Calculated properties

DFT-r2SCAN predicts that InZrTaN4 (Ima2) has a unit cell volume (Z = 4) of 372.1 Å³. DFT-r2SCAN predicts that MnIr2Al3 (P4/mmm) has a unit cell volume (Z = 1) of 81.36 Å³ and a volume per atom of 13.56 Å³. SevenNet-l3i5 (machine-learned potential) predicts that InSbTe3 (Cc) has a unit cell volume (20 atoms) of 771.0 Å³. PET-OMat-S (machine-learned potential) gives barium manganite (R3m) a unit cell volume (hexagonal axes) of 614.5 Å³, a number of formula units Z of 9 and a volume per atom of 13.65 Å³. DFT-r2SCAN gives CrAsP (C2/m) a unit cell volume of 169.2 Å³ and a number of atoms in the cell of 12. DFT-r2SCAN gives Ra2Cu2AmNbO8 (P4/mmm) a unit cell volume of 194.2 Å³ and a number of formula units Z of 1. DFT-r2SCAN predicts that Ca2SbO2Se2 (C2/m) has a unit cell volume of 281.1 Å³ and a number of atoms in the cell of 14. SevenNet-l3i5 (machine-learned potential) predicts that TiTaO4 (Cmmm) has a unit cell volume of 137.6 Å³ and a number of atoms in the cell of 12.